Computed values

[r2SCAN+rVV10] bilayer CrBr3 (remark: this method failed a lab check: normal stiffness): kn = 44.8 GPa/nm
[r2SCAN+rVV10] bilayer NbOsTe4: kn = 57.7 GPa/nm, in-plane interlayer spring constant per unit area (k∥) = 25.0 GPa/nm, interlayer gap measured between outermost atom centers = 2.563 angstrom